First-principles data

Formula & Space group & System & Theory & Remark & Result \\
\hline
ordered Sb$_2$Se$_{1.5}$S$_{1.5}$ & P2$_1$/m & electron carriers & HSE06+SOC & - & thermoelectric power at 600 K and a carrier density of 1e+18 cm⁻³ -558 μV K⁻¹; thermoelectric power at 600 K and a carrier density of 1e+19 cm⁻³ -360 μV K⁻¹; thermoelectric power at 600 K and a carrier density of 1e+20 cm⁻³ -168 μV K⁻¹; thermoelectric power at 600 K and a carrier density of 1e+21 cm⁻³ -43 μV K⁻¹ \\
KBaPO4 & Pnma & holes & HSE06+SOC & The holes are so heavy that they may hop rather than move in bands, which the calculation assumes & thermoelectric power at 600 K and a carrier density of 1e+18 cm⁻³ 828 μV K⁻¹; thermoelectric power at 600 K and a carrier density of 1e+19 cm⁻³ 630 μV K⁻¹; thermoelectric power at 600 K and a carrier density of 1e+20 cm⁻³ 432 μV K⁻¹; thermoelectric power at 600 K and a carrier density of 1e+21 cm⁻³ 233 μV K⁻¹ \\
CuH$_{10}$C$_{10}$P$_2$O$_2$I & C2 & electron carriers & HSE06+SOC & - & thermoelectric power at 600 K and a carrier density of 1e+18 cm⁻³ -712 μV K⁻¹; thermoelectric power at 600 K and a carrier density of 1e+19 cm⁻³ -514 μV K⁻¹; thermoelectric power at 600 K and a carrier density of 1e+20 cm⁻³ -315 μV K⁻¹; thermoelectric power at 600 K and a carrier density of 1e+21 cm⁻³ -116 μV K⁻¹ \\
cubic spinel zinc indate & - & electron carriers & HSE06+SOC & - & thermoelectric power at 600 K and a carrier density of 1e+18 cm⁻³ -399 μV K⁻¹; thermoelectric power at 600 K and a carrier density of 1e+19 cm⁻³ -209 μV K⁻¹; thermoelectric power at 600 K and a carrier density of 1e+20 cm⁻³ -68 μV K⁻¹ \\
tristrontium tungstate (Sr$_3$WO$_6$) & P2$_1$/c & p-type carriers & HSE06+SOC & The holes are so heavy that they may hop rather than move in bands, which the calculation assumes & thermoelectric power at 600 K and a carrier density of 1e+18 cm⁻³ 815 μV K⁻¹; thermoelectric power at 600 K and a carrier density of 1e+19 cm⁻³ 617 μV K⁻¹; thermoelectric power at 600 K and a carrier density of 1e+20 cm⁻³ 418 μV K⁻¹; thermoelectric power at 600 K and a carrier density of 1e+21 cm⁻³ 218 μV K⁻¹ \\
Hf$_2$Ru$_3$Sb$_2$ & R3m & p-type carriers & HSE06+SOC & - & thermoelectric power at 600 K and a carrier density of 1e+18 cm⁻³ 555 μV K⁻¹; thermoelectric power at 600 K and a carrier density of 1e+19 cm⁻³ 359 μV K⁻¹; thermoelectric power at 600 K and a carrier density of 1e+20 cm⁻³ 178 μV K⁻¹; thermoelectric power at 600 K and a carrier density of 1e+21 cm⁻³ 57 μV K⁻¹ \\
Ir$_3$Ge$_7$ & Im$\bar{3}$m & electron carriers & r2SCAN+SOC & The undoped crystal's own electrons and holes change the coefficient by 10 μV/K or more up to 10²⁰ per cm³ at 300 K, up to 10²¹ at 600 K and up to 10²¹ at 900 K, and the second set's often at heavier doping and lower temperature too. Those values, of which some even have their sign reversed, hang on the overlap, and on giving electrons and holes the same relaxation time. HSE06 gives these bands no gap & thermoelectric power at 600 K and a carrier density of 1e+18 cm⁻³ 43 μV K⁻¹; thermoelectric power at 600 K and a carrier density of 1e+19 cm⁻³ 43 μV K⁻¹; thermoelectric power at 600 K and a carrier density of 1e+20 cm⁻³ 39 μV K⁻¹; thermoelectric power at 600 K and a carrier density of 1e+21 cm⁻³ -29 μV K⁻¹ \\
KAlAs2O7 & P-1 & electrons & HSE06+SOC & - & thermoelectric power at 600 K and a carrier density of 1e+18 cm⁻³ -492 μV K⁻¹; thermoelectric power at 600 K and a carrier density of 1e+19 cm⁻³ -296 μV K⁻¹; thermoelectric power at 600 K and a carrier density of 1e+20 cm⁻³ -123 μV K⁻¹ \\
Ba3SrY2Sb2O12 & R3 & electrons & r2SCAN+SOC & - & thermoelectric power at 600 K and a carrier density of 1e+18 cm⁻³ -519 μV K⁻¹; thermoelectric power at 600 K and a carrier density of 1e+19 cm⁻³ -327 μV K⁻¹; thermoelectric power at 600 K and a carrier density of 1e+20 cm⁻³ -178 μV K⁻¹; thermoelectric power at 600 K and a carrier density of 1e+21 cm⁻³ -75 μV K⁻¹ \\
ScRh3C & Pm-3m & holes & HSE06+SOC & - & thermoelectric power at 600 K and a carrier density of 1e+18 cm⁻³ 39 μV K⁻¹; thermoelectric power at 600 K and a carrier density of 1e+19 cm⁻³ 45 μV K⁻¹; thermoelectric power at 600 K and a carrier density of 1e+20 cm⁻³ 97 μV K⁻¹; thermoelectric power at 600 K and a carrier density of 1e+21 cm⁻³ 99 μV K⁻¹ \\
RhAsP & P2$_1$/c & electron carriers & HSE06+SOC & - & thermoelectric power at 600 K and a carrier density of 1e+18 cm⁻³ -764 μV K⁻¹; thermoelectric power at 600 K and a carrier density of 1e+19 cm⁻³ -579 μV K⁻¹; thermoelectric power at 600 K and a carrier density of 1e+20 cm⁻³ -381 μV K⁻¹; thermoelectric power at 600 K and a carrier density of 1e+21 cm⁻³ -186 μV K⁻¹ \\
Bi4O7 & P-1 & electrons & r2SCAN+SOC & - & thermoelectric power at 600 K and a carrier density of 1e+18 cm⁻³ -622 μV K⁻¹; thermoelectric power at 600 K and a carrier density of 1e+19 cm⁻³ -424 μV K⁻¹; thermoelectric power at 600 K and a carrier density of 1e+20 cm⁻³ -230 μV K⁻¹; thermoelectric power at 600 K and a carrier density of 1e+21 cm⁻³ -67 μV K⁻¹ \\